Calculated properties

## BaRu2Ge2 (No. 70)
r²SCAN results
unit cell volume: 864.0 Å³
number of atoms in the cell: 40

## C12H16Br2MnN8 (No. 15)
r2SCAN+rVV10 results
unit cell volume: 1650 Å³
number of formula units Z: 4

## La5Sc2Mg (No. 107)
r²SCAN results
cell volume V (Z = 2): 510.4 Å³
volume per atom: 31.90 Å³

## H2O (No. 102)
r2SCAN+D3(BJ) results
remark: doubtful
unit cell volume: 35.42 Å³
number of atoms in the cell: 6
volume per atom: 5.904 Å³

## Nb8Mn (I4/mmm)
PET-OMat-S (machine-learned potential) results
unit cell volume (18 atoms): 315.0 Å³
volume per atom: 17.50 Å³

## Li11B12C12 (No. 162)
r²SCAN results
cell volume V: 273.3 Å³
number of formula units Z: 1

## MoTlO4 (No. 65)
MACE-MPA-0 (machine-learned potential) results
unit-cell volume (12 atoms): 161.7 Å³
volume per atom: 13.48 Å³

## Ag8Al (No. 139)
EAM (force field) results
unit cell volume (Z = 2): 305.8 Å³

## cristobalite-like GeSe2 (No. 122)
r2SCAN+rVV10 results
volume of the conventional unit cell (12 atoms): 323.5 Å³
volume per atom: 26.96 Å³

## AlSiAsSe (No. 164)
HSE06+D3 results
volume of the conventional unit cell: 181.0 Å³
number of atoms in the cell: 8
volume per atom: 22.62 Å³

## H4P3O2Br7 (No. 1)
r2SCAN+rVV10 results
unit cell volume (16 atoms): 378.9 Å³

## Ta6Te (No. 15)
r²SCAN results
unit cell volume (28 atoms): 550.8 Å³

## Mo2ReSi6 (I4/mmm)
r²SCAN results
cell volume: 238.3 Å³
number of formula units Z: 2

## Ce4Rh12Si (No. 229)
r²SCAN results
unit cell volume: 560.3 Å³
number of atoms in the cell: 34

## ZrSi7 (No. 63)
r²SCAN results
unit cell volume (Z = 4): 623.4 Å³

## Ti2Ni3Cu (No. 164)
PET-OMat-S (machine-learned potential) results
conventional cell volume (6 atoms): 75.97 Å³

## CsNaTe (No. 187)
vdW-DF-cx results
conventional cell volume: 126.3 Å³
number of atoms in the cell: 3

## Pd2AuCu2 (No. 63)
SevenNet-0 (machine-learned potential) results
volume of the conventional unit cell: 292.4 Å³
number of atoms in the cell: 20

## Cd2SSe (No. 25)
PET-MAD-S 1.6+D3(BJ) (machine-learned potential) results
unit cell volume: 319.2 Å³
number of formula units Z: 3
volume per atom: 26.60 Å³

## Ge2ZrTiO6 (No. 25)
GGA-PBEsol results
volume of the conventional unit cell: 130.7 Å³
number of formula units Z: 1

## Ni3In2Sn3 (R-3m)
MACE-MPA-0 (machine-learned potential) results
volume of the unit cell (hexagonal axes, Z = 3): 475.1 Å³

## AgTaO3 (No. 167)
HSE06 results
volume of the unit cell (hexagonal axes, Z = 6): 364.8 Å³
volume per atom: 12.16 Å³

## Mg2GaSn (No. 139)
r2SCAN+D3(BJ) results
unit cell volume (Z = 2): 164.3 Å³

## SnGeO4 (No. 31)
rigid-ion Morse (force field) results
unit cell volume: 127.7 Å³
number of formula units Z: 2

## Sr4Y2Ni2O9 (Fmmm)
PBE+U results
cell volume (68 atoms): 1144 Å³

## ordered Sn0.5Ge0.5SSe (No. 6)
LDA results
volume of the conventional unit cell (6 atoms): 129.2 Å³

## Ir2CoNiGe8 (I4/mmm)
vdW-DF3-opt2 results
cell volume (Z = 2): 391.0 Å³
volume per atom: 16.29 Å³

## K4Be3O5 (C2/c)
r²SCAN results
volume of the unit cell (Z = 4): 702.2 Å³

## LaYGa2Ge2 (No. 164)
PET-OMat-S (machine-learned potential) results
remark: doubtful: this method may have relaxed the cell to another structure than the given one
cell volume V (6 atoms): 136.2 Å³
volume per atom: 22.69 Å³

## Mg9PdSi10P20 (No. 1)
r²SCAN results
volume of the unit cell (Z = 1): 822.4 Å³

## BaAsS3 (No. 12)
r2SCAN+rVV10 results
unit cell volume: 522.2 Å³
number of atoms in the cell: 20

## ordered Ta0.5Nb0.5C (No. 123)
r²SCAN results
cell volume: 44.78 Å³
number of atoms in the cell: 4
volume per atom: 11.20 Å³